Simulation summary

Task: estimate the r²SCAN result for LaNiIn5 (space group P4/mmm).
Answer: electrons per atom (filled shells, La 5d) 2.5, band centre from the Fermi level (filled shells, La 5d) -2.44 eV, electrons per atom (filled shells, La 4f) 0.2, band centre from the Fermi level (filled shells, La 4f) -1.18 eV, electrons per atom (filled shells, Ni 3d) 8.9 and band centre from the Fermi level (filled shells, Ni 3d) -1.92 eV

Task: estimate the r2SCAN+rVV10 result for C12H19CuN5O2S (space group P-1, triclinic).
Answer: electrons per atom (filled shells, N 2p) 3.3, band centre from the valence band top (filled shells, N 2p) -5.16 eV, electrons per atom (filled shells, H 1s) 0.6, band centre from the valence band top (filled shells, H 1s) -5.94 eV, electrons per atom (filled shells, S 3p) 4.4 and band centre from the valence band top (filled shells, S 3p) -2.84 eV

Task: estimate the r²SCAN result for LaAg4ZnAl2 (space group R-3m, rhombohedral).
Answer: electrons per atom (filled shells, La 5d) 2.2, band centre from the Fermi level (filled shells, La 5d) -1.72 eV, electrons per atom (filled shells, La 4f) 0.1, band centre from the Fermi level (filled shells, La 4f) -1.76 eV, electrons per atom (filled shells, Ag 4d) 9.8 and band centre from the Fermi level (filled shells, Ag 4d) -5.42 eV

Q: What does r²SCAN give for ZrPd7Ge2 (space group I4/mmm, tetragonal)?
A: The electrons per atom (filled shells, Ge 4p) is 2.8 and the band centre from the Fermi level (filled shells, Ge 4p) is -4.29 eV.

Task: estimate the r²SCAN result for Sc3RhGa12 (space group P4/mmm, tetragonal).
Answer: electrons per atom (filled shells, Sc 3d) 2.1, band centre from the Fermi level (filled shells, Sc 3d) -2.35 eV, electrons per atom (filled shells, Rh 4d) 8.4, band centre from the Fermi level (filled shells, Rh 4d) -2.84 eV, electrons per atom (filled shells, Ga 4s) 1.1 and band centre from the Fermi level (filled shells, Ga 4s) -6.59 eV

Task: estimate the r²SCAN result for Ba2Zn3AlSn4 (space group P-4m2, tetragonal).
Answer: electrons per atom (filled shells, Ba 5p) 6.0, band centre from the Fermi level (filled shells, Ba 5p) -14.16 eV, electrons per atom (filled shells, Zn 3d) 10, band centre from the Fermi level (filled shells, Zn 3d) -7.75 eV, electrons per atom (filled shells, Al 3p) 2.2 and band centre from the Fermi level (filled shells, Al 3p) -4.10 eV

Q: What does r2SCAN+rVV10 give for Cs3CeSc2S6 (space group C2/m, monoclinic)?
A: The electrons per atom (filled shells, S 3p) is 4.9 and the band centre from the valence band top (filled shells, S 3p) is -3.36 eV.

Q: What does r2SCAN+rVV10 give for Na2LiLaI6 (space group R3, rhombohedral)?
A: The electrons per atom (filled shells, La 5d) is 1.7, the electrons per atom (filled shells, La 4f) is 0.2, the band centre from the valence band top (filled shells, La 4f) is -0.63 eV, the electrons per atom (filled shells, I 5p) is 5.5 and the band centre from the valence band top (filled shells, I 5p) is -1.04 eV.

Q: What does r²SCAN give for Co2Ir (space group Pnma)?
A: The electrons per atom (filled shells, Co 3d) is 7.6, the band centre from the Fermi level (filled shells, Co 3d) is -2.98 eV, the electrons per atom (filled shells, Ir 5d) is 8.1 and the band centre from the Fermi level (filled shells, Ir 5d) is -3.51 eV.

Task: estimate the r2SCAN+rVV10 result for Pd3VTe8 (space group C2/m, monoclinic).
Answer: electrons per atom (filled shells, Te 5p) 4.2 and band centre from the Fermi level (filled shells, Te 5p) -3.16 eV

Q: What does r²SCAN give for SrPtP2 (space group P2/m, monoclinic)?
A: The electrons per atom (filled shells, Pt 5d) is 8.9, the band centre from the Fermi level (filled shells, Pt 5d) is -4.20 eV, the electrons per atom (filled shells, P 3p) is 3.9 and the band centre from the Fermi level (filled shells, P 3p) is -4.10 eV.

Q: What does r²SCAN give for SrBeTh2N4 (space group Cmcm, orthorhombic)?
A: The electrons per atom (filled shells, Th 6d) is 1.8, the band centre from the valence band top (filled shells, Th 6d) is -2.49 eV, the electrons per atom (filled shells, Th 5f) is 0.7, the band centre from the valence band top (filled shells, Th 5f) is -1.38 eV, the electrons per atom (filled shells, N 2p) is 4.1 and the band centre from the valence band top (filled shells, N 2p) is -1.75 eV.